Simulation summary

Compound; Space group; Theory; Result
trigonal AuPd2InSn4; P-3m1; DFT-PBEsol; unit cell volume (8 atoms) 178.2 Å³
orthorhombic ordered InP0.25As0.75; I212121; PET-OMat-S (machine-learned potential); "unit cell volume (32 atoms) 922.3 Å³; volume per atom 28.82 Å³"
orthorhombic TaNb2Ge6; C222; MACE-MPA-0 (machine-learned potential); "unit cell volume 292.9 Å³; number of formula units Z 2"
post-perovskite magnesium metagermanate; Cmcm; rigid-ion Morse (force field); "unit cell volume 187.9 Å³; number of atoms in the cell 20; volume per atom 9.395 Å³"
tetragonal Th2Ru6C5; P4/mbm; DFT-r2SCAN; "unit cell volume 346.3 Å³; number of formula units Z 2; volume per atom 13.32 Å³"
tetragonal BaInSiF; P4/nmm; DFT-PBEsol; "unit cell volume 184.1 Å³; number of atoms in the cell 8"
hexagonal AlTi6N4; P63/mmc; DFT-r2SCAN; unit cell volume (Z = 2) 254.5 Å³
Sc3SiS2; Immm; DFT-r2SCAN; "unit cell volume 224.4 Å³; number of formula units Z 2"
monoclinic Li2Ba2NpS5; C2/m; DFT-r2SCAN; "unit cell volume 491.2 Å³; number of formula units Z 2"
Y2CS; P63/mmc; DFT-HSE06; "unit cell volume (8 atoms) 152.5 Å³; volume per atom 19.07 Å³"
trigonal CePu2O6; P-3m1; r2SCAN+U; unit cell volume (Z = 1) 119.3 Å³
tetragonal TiW2Mn; P4/nmm; DFT-PBEsol; "unit cell volume 114.3 Å³; number of atoms in the cell 8"